Simulation summary

r²SCAN+rVV10 gives cesium thallium mercury chloride (CsTl2HgCl5) (I4/mcm, tetragonal) a Hg–Cl nearest-neighbor distance of 2.50 Å, a Tl–Cl nearest-neighbor distance of 3.08 Å and a Cs–Cl nearest-neighbor distance of 3.54 Å. r²SCAN+rVV10 predicts that R-3c Al2O3(0001) on P-4m2 AlInP2(100) [zincblende (110)] has a work of separation per unit area of 1.25 J/m2, a d_min (film–substrate) of 1.70 Å and an interface dipole potential of -1.31 eV. r2SCAN gives Ni7Ir2Cu2 (P-1) a free-carrier plasma frequency of 3.38 eV, a root mean square (RMS) electron velocity on the Fermi surface of 2.34 ×10⁵ m/s, a resistivity–mean free path product (ρλ) of 13.0 ×10⁻¹⁶ Ω m², a smallest intraband plasma frequency of 2.79 eV, a maximum plasma frequency of 3.80 eV and a resistivity scaling figure of merit ρλ for the best axis of 11.4 ×10⁻¹⁶ Ω m². PET-MAD-S 1.6 (machine-learned potential) predicts that BiYSr2O2Te3 (Cm, monoclinic) (+1.2% (001) biaxial strain) has an atomic volume of 28.5 Å^3/atom. r²SCAN+rVV10 predicts that F (Cmce, orthorhombic) has a magnetization M of 0.00 μB/atom. r²SCAN with HSE06 band edges predicts that a N dopant on an O site in calcium magnesium oxide (Ca3MgO4) (Cmmm, orthorhombic) (Wyckoff site 4h, x = 0.26, y = 0, z = 0.5) (remark: further charges may be stable) has a zero-phonon line for electron capture in charge state 0 of 3.16 eV. HSE06 predicts that sodium oxide (NaO2) (Pbca, orthorhombic) has a computed band gap E_g of 2.11 eV. r2SCAN predicts that Ge and Mg on each other's sites in MgGeP2 (I-42d, tetragonal) (charge: 0) has a ΔE for site exchange of a nearby atom pair of 1.52 eV. r2SCAN gives NdS2 (P21/c) a bulk elastic modulus of 80 GPa. r²SCAN+rVV10 predicts that C4H2Cl2N2S (P2_1/c, monoclinic) has an electron DOS effective mass of 7.8 m₀, an effective density of states in the conduction band at 300 K of 5.5e+20 cm⁻³, a ΔE to next CB of 0.00 eV, a hole effective mass of 8.5 m₀, a density of states effective mass of holes of 8.8 m₀ and a N_V (300 K) of 6.5e+20 cm⁻³. r2SCAN predicts that SrIn2P4O14 (C2/c, monoclinic) has a ΔE_f of -2.48 eV per atom. r²SCAN with spin–orbit coupling gives barium vanadium molybdenum oxide (BaVMo2O8) (P-3m1, trigonal) a total spin magnetisation (μ₀M_spin) of 0.17 T. r2SCAN predicts that Ga10Pb3GeO20 (C2/m, monoclinic) has a C44 of 67.8 GPa, a C55 of 53.5 GPa, a C66 of 34.2 GPa, a C15 of 2.6 GPa, a C25 of 9.1 GPa and a C35 of -10.9 GPa. r²SCAN+rVV10 with HSE06 band edges gives a hexagonal NbAu2 (10-10) contact to triclinic CaGe2O5 (010) (remark: this method failed a lab check: a barrier's change between two metals on one substrate) an n-type Schottky barrier height of 1.07 eV and a p-type Schottky barrier height of 3.60 eV. r2SCAN gives cementite-type Co3C (031) (C termination above 2 Co) a vertical relaxation of surface carbon (negative towards the centre of the slab) of -0.39 Å. r²SCAN+U+rVV10 predicts that thallium silver iron chloride (TlAgFeCl5) (C2/c, monoclinic) has a ΔE_hull of 33 meV/atom, a ρ of 4.11 g cm⁻³ and a spin-orbit-corrected formation energy per atom of -0.938 eV per atom. r2SCAN predicts that Rh2GaAl (P4/mmm) has a Re ε_r at 633 nm wavelength of 2.6 and an optical dielectric constant (imaginary part, 633 nm) of 14. r²SCAN+U predicts that scandium plutonium oxide (ScPuO5) (C2/c, monoclinic) has a maximum spin moment within an atomic sphere of 1.09 μ_B and an energy change from the most favourable altermagnetic order to the most favourable competing order of -1.1 meV per magnetic atom. HSE06 predicts that Sc2TeO6 (P321) has a computed band gap E_g of 4.98 eV. r²SCAN+U predicts that strontium nickel ruthenium oxide (SrNiRuO6) (C2, monoclinic) has a C11 of 216 GPa, a C12 of 106 GPa, a C13 of 62.1 GPa, a C22 of 219 GPa, a C23 of 68.0 GPa and a C33 of 121 GPa. HSE06 predicts that a substitutional Ga atom neighboring a substitutional In atom in c-Si has a (-/0) level relative to the valence band maximum of 0.65 eV, a (-/0) level's depth below the conduction band minimum of 0.49 eV, a (2-/-) level relative to the valence band maximum of 1.09 eV and a (2-/-) level's depth below the conduction band minimum of 0.05 eV. r²SCAN+rVV10 predicts that calcium lanthanum bismuth oxide (CaLaBiO) (P4/nmm, tetragonal) has a computed band gap E_g of 0.00 eV. r2SCAN gives Ni3Pt4Al2 (C2/m) (remark: metallic, and in good metals electrons carry most of the heat) a B/G ratio of 2.87, a longitudinal speed of sound of 4.78 km s⁻¹, a speed of sound (transverse waves) of 2.33 km s⁻¹, an average elastic wave velocity v_m of 2.62 km s⁻¹, a θ_Debye of 329 K and a κ_min of 0.94 W m-1 K-1. HSE06+D3(BJ) predicts that Hf2ZrSn2Se10 (P-3m1) has a computed E_g^dir of 1.723 eV.